Simulation summary

CaCuSn2 (No. 71) / r²SCAN / spectral width of the indefinite-permittivity range 0.00 eV / mean imaginary part of the interband dielectric function from 800 to 2500 nm 39
Sr2Al3Sn (No. 166) / r²SCAN / spectral width of the indefinite-permittivity range 0.00 eV / mean imaginary part of the interband dielectric function from 800 to 2500 nm 40
Y2Ir3CuGa4 (No. 115) / r²SCAN / spectral width of the indefinite-permittivity range 0.00 eV / mean imaginary part of the interband dielectric function from 800 to 2500 nm 42
Ca2Ag5 (Ibam) / r²SCAN / spectral width of the indefinite-permittivity range 0.00 eV / mean imaginary part of the interband dielectric function from 800 to 2500 nm 43